According to r²SCAN with hybrid band edges, amorphous Y0.8Pr0.2O1.5 on monolayer MoS2 (remark: a learned potential made the glass; this method failed its lab check; 4f levels left out) has an electron barrier of 3.466 eV and a hole barrier of -0.124 eV.
At the r²SCAN+rVV10 with HSE06 band edges level, iron diphosphide (010) [Pnnm] covered by tantalum(110) [Im-3m] (remark: this method failed a lab check: a barrier's change between two metals on one substrate) shows an electron barrier of 0.37 eV and a hole barrier of 1.25 eV.
According to r²SCAN with HSE06 band edges, iron tetraboride in contact with germanium(111) (remark: this method failed its lab check) has an electron barrier of 0.63 eV and a hole barrier of 0.03 eV.
At the r²SCAN with HSE06 band edges level, scandium dodecaboride in contact with c-BN(110) (remark: this method failed its lab check) shows an electron barrier of 2.52 eV and a hole barrier of 3.26 eV.
According to r²SCAN+rVV10 with HSE06 band edges, monolayer MoSSe (S side down) on NbS2 (remark: this method failed a lab check: a barrier's change between two contacts, against spectra) has an electron barrier of 1.51 eV and a hole barrier of 0.440 eV.
At the r²SCAN+rVV10 with HSE06 band edges level, hafnium triselenide (001) [P21/m] covered by NbIr(110) [P4/mmm] (remark: this method failed a lab check: a barrier's change between two metals on one substrate) shows an electron barrier of 0.00 eV and a hole barrier of 0.83 eV.
According to r²SCAN with HSE06 band edges, HfGe in contact with diamond(100) (remark: this method failed its lab check) has an electron barrier of 3.64 eV and a hole barrier of 1.65 eV.
According to r²SCAN with HSE06 band edges, zirconium in contact with aluminum arsenide (001) (remark: this method failed a lab check: a barrier's change between two contacts on one III–V crystal; this method failed a lab check: a barrier's change between two nitrides or other such compounds on Si or Ge) has an electron barrier of 0.37 eV and a hole barrier of 1.62 eV.
According to r²SCAN+rVV10 with HSE06 band edges, Ni(001) on CdF2(111) (fluorite structure) has an electron barrier of 0.50 eV.
At the r²SCAN+rVV10 with HSE06 band edges level, thorium tetrachloride (001) [I41/amd] covered by iron(100) [Im-3m] (remark: this method failed a lab check: a barrier's change between two metals on one substrate) shows an electron barrier of 0.747 eV and a hole barrier of 4.33 eV.
According to r²SCAN+rVV10 with HSE06 band edges, In6WO12(0001) [R-3] covered by aluminum(111) [Fm-3m] (remark: this method failed a lab check: a barrier's change between two metals on one substrate) has an electron barrier of -0.236 eV and a hole barrier of 3.96 eV.
At the r²SCAN+rVV10 with HSE06 band edges level, barium sulfide (100) [Fm-3m] covered by Ni5Ge3(100) [C2] (remark: this method failed a lab check: a barrier's change between two metals on one substrate) shows an electron barrier of 1.17 eV and a hole barrier of 1.90 eV.
At the r²SCAN+rVV10 with HSE06 band edges level, monolayer TiS3 on TaS2 (remark: this method failed a lab check: a barrier's change between two contacts, against spectra) shows an electron barrier of 0.927 eV and a hole barrier of 0.189 eV.
According to r²SCAN with HSE06 band edges, tantalum disilicide in contact with silicon(100), with interfacial Zr (remark: this method failed its lab check) has an electron barrier of 0.59 eV and a hole barrier of 0.53 eV.
At the r²SCAN with HSE06 band edges level, Ni2Si on BAs(110) (remark: this method failed a lab check: a barrier's change between two contacts on one III–V crystal; this method failed a lab check: a barrier's change between two nitrides or other such compounds on Si or Ge) shows an electron barrier of 1.35 eV and a hole barrier of 0.412 eV.
At the r²SCAN+rVV10 with HSE06 band edges level, CoAl(110) on Al2O3(0001) (corundum structure) shows an electron barrier of 5.03 eV.
At the r²SCAN+rVV10 with HSE06 band edges level, P-6m2 TaN(10-10) on P21/c HfO2(11-1) (remark: this method failed a lab check: a barrier's change between two metals on one substrate) shows an electron barrier of 2.99 eV and a hole barrier of 2.67 eV.
According to r²SCAN with HSE06 band edges, vanadium phosphide in contact with aluminum nitride (0001) (remark: this method failed its lab check) has an electron barrier of 2.72 eV and a hole barrier of 2.89 eV.
At the r²SCAN with HSE06 band edges level, rhodium germanide in contact with diamond(111) (remark: this method failed its lab check) shows an electron barrier of 4.24 eV and a hole barrier of 1.06 eV.
At the r²SCAN with HSE06 band edges level, LaNi3 on GaN(000-1) (remark: this method failed its lab check) shows an electron barrier of 1.06 eV and a hole barrier of 2.09 eV.
According to r²SCAN with HSE06 band edges, ScNi2 in contact with silicon(100) (remark: this method failed its lab check) has an electron barrier of 0.31 eV and a hole barrier of 0.81 eV.
According to r²SCAN+rVV10 with HSE06 band edges, barium hexafluorostannate (01-12) [R-3] covered by dinickel silicide (001) [Pnma] (remark: this method failed a lab check: a barrier's change between two metals on one substrate) has an electron barrier of 1.08 eV and a hole barrier of 6.67 eV.
At the r²SCAN with HSE06 band edges level, VNi2 in contact with indium phosphide (100) (remark: this method failed its lab check) shows an electron barrier of 0.42 eV and a hole barrier of 0.91 eV.
At the r²SCAN with HSE06 band edges level, ScCu2Ga in contact with SiGe(110) (remark: this method failed its lab check) shows an electron barrier of 0.51 eV and a hole barrier of 0.53 eV.
At the r²SCAN with HSE06 band edges level, osmium dioxide in contact with zinc oxide (10-10) (remark: this method failed its lab check) shows an electron barrier of 0.93 eV and a hole barrier of 1.57 eV.
At the r²SCAN with HSE06 band edges level, MoSi2 on diamond(111) (remark: this method failed its lab check) shows an electron barrier of 4.28 eV and a hole barrier of 1.02 eV.
At the r²SCAN+rVV10 with HSE06 band edges level, Fm-3m PtIn2(110) on Cc Cu2SiS3(010) (remark: this method failed a lab check: a barrier's change between two metals on one substrate) shows an electron barrier of 1.44 eV and a hole barrier of 1.07 eV.
At the r²SCAN+rVV10 with HSE06 band edges level, Si2CN4(100) [Aea2] covered by ruthenium diboride (001) [Pmmn] (remark: this method failed a lab check: a barrier's change between two metals on one substrate) shows an electron barrier of 3.61 eV and a hole barrier of 2.16 eV.
According to r²SCAN with HSE06 band edges, TaNi3 in contact with 4H-SiC(0001) (remark: this method failed its lab check) has an electron barrier of 1.49 eV and a hole barrier of 1.65 eV.
According to r²SCAN+rVV10 with HSE06 band edges, Pm-3m TiRu(110) on F-43m SiGe(110) (remark: this method failed a lab check: a barrier's change between two metals on one substrate) has an electron barrier of 0.664 eV and a hole barrier of 0.344 eV.
According to r²SCAN+rVV10 with HSE06 band edges, cadmium selenide (10-10) [P63mc] covered by neodymium monotelluride (100) [Fm-3m] (remark: this method failed a lab check: a barrier's change between two metals on one substrate; 4f levels left out) has an electron barrier of -0.05 eV and a hole barrier of 1.51 eV.
At the r²SCAN with HSE06 band edges level, dinickel silicide in contact with silicon(110), with interfacial Au (remark: this method failed its lab check) shows an electron barrier of 0.51 eV and a hole barrier of 0.60 eV.